CuPtO3 (P-1) by r²SCAN+U -> V/N 11 Å^3/atom
MgBe3SeTe3 (Amm2) by GGA-PBEsol -> V/N 23 Å^3/atom
Cu3Ta7O19 (P6_3/m) by r²SCAN+rVV10 -> V/N 12 Å^3/atom
B2PAs (Pmc2_1) by r²SCAN -> V/N 13 Å^3/atom